First-principles data

C$_{10}$H$_{10}$N$_2$ [P2$_1$] was studied in HSE06, where its calculated least direct gap equals 3.82 eV and its calculated band gap with spin-orbit coupling equals 3.80 eV.